| formula | symmetry | case | functional | result |
|---|---|---|---|---|
| BaMo$_{4}$O$_{16}$P$_{2}$ | I-42m | V$_{\mathrm{O}}$ center, 8i site at (0.13, 0.13, 0.59), under the growth conditions most favorable for the defect | r2SCAN with HSE06 band edges | formation energy E$_{f}$ of the defect with charge +2 for a Fermi level at the top of the valence band 0.78 eV; formation energy E$_{f}$ of the defect with charge +1 for a Fermi level at the top of the valence band 1.12 eV; formation energy E$_{f}$ of the defect with charge 0 for a Fermi level at the top of the valence band 2.29 eV; formation energy E$_{f}$ of the defect with charge -1 for a Fermi level at the top of the valence band 5.11 eV |
| CsFe2Se3 | Cmcm | (110) surface, ending in Se over Cs, from the bulk band edges | HSE06 hybrid DFT | VBM depth below vacuum 5.1 eV |
| ReCa$_{2}$NaN$_{4}$ | Pmn2$_{1}$ | - | r2SCAN meta-GGA | E above hull 0.0 meV/atom; cohesive energy per atom 4.92 eV/atom; density 4.39 g cm⁻³; E$_{form}$ (SOC) -0.923 eV/atom |
| EuSi2O2N2 | P1 | - | r2SCAN meta-GGA | splitting between the top valence band and the next same-spin band 0.00 eV |